First-principles data

formula, space group, method, result
orthorhombic Bi2GeS4, Pnma, r2SCAN shifted to the HSE06 gap with spin–orbit coupling, refractive index at long wavelengths 3.72; electronic permittivity 13.8; refractive index at 589 nm 4.49; birefringence at long wavelengths 0.319; birefringence at 589 nm 0.675; onset of direct absorption at 1 per μm 1.16 eV
stannite CdCu2SiTe4, -, r2SCAN, surface energy of the lowest termination of (001) 0.316 J/m²